DFT results

compound & space group & method & result \\
\hline
In$_{5}$BP$_{6}$ & C2/m, no. 12 & r2SCAN meta-GGA & volume of the unit cell 481.4 Å³; number of atoms in the cell 24 \\
Cu$_{2}$Pd$_{9}$W & P4/mmm, no. 123 & r2SCAN meta-GGA & volume of the unit cell (Z = 1) 173.0 Å³ \\
ZrSc$_{4}$Se & C2/c, no. 15 & GGA-PBEsol & volume of the unit cell 553.7 Å³; number of formula units Z 4 \\
Fe$_{2}$Se$_{3}$ & C2/m, no. 12 & r2SCAN meta-GGA & volume of the unit cell 394.8 Å³; number of atoms in the cell 20 \\
Na$_{2}$Zn$_{2}$GeSn & P-6m2, no. 187 & SevenNet-l3i5 (machine-learned potential) & volume of the unit cell (6 atoms) 130.2 Å³ \\
BeSiP$_{2}$ & P-4m2, no. 115 & r2SCAN meta-GGA & volume of the unit cell 66.56 Å³; number of formula units Z 1 \\
Fe$_{4}$NiCo$_{3}$ & Im-3m, no. 229 & MACE-MPA-0 (machine-learned potential) & volume of the unit cell (16 atoms) 186.7 Å³; volume per atom 11.67 Å³ \\
SnLi$_{4}$O$_{4}$ & Cmcm, no. 63 & MACE-MPA-0 (machine-learned potential) & volume of the unit cell (36 atoms) 396.6 Å³ \\
VTa$_{3}$Hf$_{2}$C$_{6}$ & P3m1, no. 156 & SG4 & volume of the unit cell 131.6 Å³; number of atoms in the cell 12 \\
IrSnS$_{4}$ & P6$_{3}$/mmc, no. 194 & r2SCAN+rVV10 & volume of the unit cell 243.6 Å³; number of atoms in the cell 12 \\
Ga$_{6}$Co$_{6}$Y & Immm, no. 71 & r2SCAN meta-GGA & volume of the unit cell 357.5 Å³; number of atoms in the cell 26 \\
C36H30Ge2O2 & P-1 & r2SCAN+rVV10 & volume of the unit cell (70 atoms) 728.7 Å³ \\
VAu & P4/nmm & PET-OMat-S (machine-learned potential) & volume of the unit cell (Z = 2) 62.97 Å³; volume per atom 15.74 Å³ \\
Ta2Nb3Fe & Cmmm & r2SCAN meta-GGA & volume of the unit cell 202.2 Å³; number of formula units Z 2; volume per atom 16.85 Å³ \\
RhCoFe$_{2}$ & Fm-3m, no. 225 & r2SCAN meta-GGA & volume of the unit cell (Z = 4) 200.5 Å³ \\
CoFeAu$_{2}$F$_{12}$ & P-1, no. 2 & r2SCAN+rVV10 & volume of the unit cell (16 atoms) 207.1 Å³ \\